Computed values

LaGa2 (P6/mmm)
functional: PW91
unit cell volume: 72.74 Å³
number of atoms in the cell: 3
volume per atom: 24.25 Å³

AgCuAl2Se4 (silver copper aluminum selenide) (I-42m)
functional: HISS+SOC
unit cell volume: 368.6 Å³
number of formula units Z: 2
volume per atom: 23.04 Å³

HfNi2Ga (Immm)
functional: BEEF-vdW
unit cell volume: 113.3 Å³
number of atoms in the cell: 8
volume per atom: 14.16 Å³

orthorhombic NiGe (Pnma)
functional: PBE
unit cell volume (Z = 4): 111.2 Å³

GeCrTe3 (R-3)
functional: PET-OMat-S+D3(BJ) (machine-learned potential)
unit cell volume (hexagonal axes, Z = 6): 792.9 Å³

Hf(HPO3)2 (P21/c)
functional: r2SCAN+rVV10
unit cell volume (Z = 2): 323.2 Å³

Cu2Ni2O3 (copper nickel oxide) (Fddd)
functional: PBE+U
unit cell volume: 710.1 Å³
number of atoms in the cell: 56
volume per atom: 12.68 Å³

SrAs2 (Imma)
functional: r2SCAN+rVV10
unit cell volume: 314.5 Å³
number of atoms in the cell: 12

ThCr2Si2-type Ir2LuSi2 (I4/mmm)
functional: r2SCAN
unit cell volume: 160.0 Å³
number of formula units Z: 2

LiOH (Cmcm)
functional: MACE-MPA-0+D3(BJ) (machine-learned potential)
unit cell volume (12 atoms): 91.49 Å³

Ca2NdTaO6 (calcium neodymium tantalum oxide) (P21)
functional: r2SCAN
unit cell volume: 268.6 Å³
number of formula units Z: 2

CsMgTaO4 (cesium magnesium tantalum oxide) (Pna21)
functional: r2SCAN
unit cell volume: 568.7 Å³
number of atoms in the cell: 28